{"compound": "Sn4TiO10", "space_group": "P-1", "method": "r2SCAN with the gap of HSE06, with independent particles", "k (film, λ = 633 nm)": 0.00, "optical constant n of the film at a wavelength of 633 nm": 2.07}
{"compound": "BiInTa2O8", "space_group": "P2/c", "method": "r2SCAN+rVV10 with the gap of HSE06, with independent particles", "k (film, λ = 633 nm)": 0.00, "optical constant n of the film at a wavelength of 633 nm": 2.26}